{"formula": "CO₂", "sg": "P4₂/mnm", "xc": "r²SCAN+rVV10, harmonic, at constant volume", "remark": "relaxed again to a volume 8% smaller than its try's", "molar heat capacity at constant volume at 298 K (harmonic, r²SCAN) [J/(mol K)]": 48.9}
{"formula": "K₂ZrO₃ (potassium zirconium oxide)", "sg": "Cmc2₁", "xc": "r²SCAN+rVV10, harmonic, at constant volume", "molar heat capacity at constant volume at 298 K (harmonic, r²SCAN) [J/(mol K)]": 125.4}
{"formula": "rock-salt MgTe", "case": "element: Te", "xc": "r²SCAN+rVV10, harmonic, at constant volume", "molar heat capacity at constant volume at 298 K (harmonic, r²SCAN) [J/(mol K)]": 48.0}
{"formula": "Ag₂HgSnTe₄ (silver mercury tin telluride)", "sg": "I-4", "xc": "r²SCAN+rVV10, harmonic, at constant volume", "molar heat capacity at constant volume at 298 K (harmonic, r²SCAN) [J/(mol K)]": 195.2}
{"formula": "Y3AlO6", "sg": "Cmc21", "xc": "r²SCAN, harmonic, at constant volume", "molar heat capacity at constant volume at 298 K (harmonic, r²SCAN) [J/(mol K)]": 189}
{"formula": "Mg4ZnSe5", "sg": "R3m", "xc": "r²SCAN, harmonic, at constant volume", "molar heat capacity at constant volume at 298 K (harmonic, r²SCAN) [J/(mol K)]": 230}
{"formula": "MgFeIr", "sg": "Cmcm", "xc": "r²SCAN, harmonic, at constant volume", "molar heat capacity at constant volume at 298 K (harmonic, r²SCAN) [J/(mol K)]": 69.3}
{"formula": "ScTi₂N₃ (scandium titanium nitride)", "sg": "Immm", "xc": "r²SCAN, harmonic, at constant volume", "molar heat capacity at constant volume at 298 K (harmonic, r²SCAN) [J/(mol K)]": 110.4}
{"formula": "Ni₂BeSi (nickel beryllium silicide)", "sg": "Fm-3m", "xc": "r²SCAN, harmonic, at constant volume", "molar heat capacity at constant volume at 298 K (harmonic, r²SCAN) [J/(mol K)]": 84.8}
{"formula": "HoGa2", "sg": "P6/mmm", "case": "element: Ga", "xc": "r²SCAN, harmonic, at constant volume", "molar heat capacity at constant volume at 298 K (harmonic, r²SCAN) [J/(mol K)]": 71.4}
{"formula": "PBrCl₄", "sg": "P4/nmm", "xc": "r²SCAN+rVV10, harmonic, at constant volume", "molar heat capacity at constant volume at 298 K (harmonic, r²SCAN) [J/(mol K)]": 131.4}
{"formula": "chalcopyrite MgGeP₂", "xc": "r²SCAN, harmonic, at constant volume", "molar heat capacity at constant volume at 298 K (harmonic, r²SCAN) [J/(mol K)]": 86.4}
{"formula": "MgZr₂H₆ (magnesium zirconium hydride)", "sg": "R-3m", "case": "element: H", "xc": "r²SCAN, harmonic, at constant volume", "molar heat capacity at constant volume at 298 K (harmonic, r²SCAN) [J/(mol K)]": 93.6}
{"formula": "Tl₃InSb₂Te₂Se₄", "sg": "P-3m1", "xc": "r²SCAN, harmonic, at constant volume", "molar heat capacity at constant volume at 298 K (harmonic, r²SCAN) [J/(mol K)]": 294}
{"formula": "ZrTc₂ intermetallic", "sg": "Fd-3m", "xc": "r²SCAN, harmonic, at constant volume", "molar heat capacity at constant volume at 298 K (harmonic, r²SCAN) [J/(mol K)]": 71.4}
{"formula": "SnS (tin sulfide)", "sg": "P2₁3", "xc": "r²SCAN+rVV10, harmonic, at constant volume", "molar heat capacity at constant volume at 298 K (harmonic, r²SCAN) [J/(mol K)]": 47.2, "measured": "SnS (Pnma): heat capacity 49.3 J/(mol K) (298 K)"}